{"compound": "Er2 S4 Yb1", "space_group": "Pnma, no. 62", "method": "DFT (r2SCAN)", "bulk over shear modulus": 1.89, "longitudinal sound speed [km/s]": 4.31, "transverse sound speed [km/s]": 2.40, "mean sound speed [km/s]": 2.68, "Debye temperature [K]": 282, "minimum lattice thermal conductivity [W/(m K)]": 0.63}
{"compound": "Ir1 Pt1 Rh1", "space_group": "P4/nmm, no. 129", "method": "DFT (r2SCAN)", "unscreened plasma energy of free electrons [eV]": 8.03, "least unscreened plasma energy over polarisations [eV]": 7.22, "plasmonic quality −ε1/ε2 at 633 nm": 1.0, "sunlight absorbed by an opaque piece [%]": 18, "daylight through a 10 nm film [%]": 12, "width of hyperbolic range [eV]": 0.00}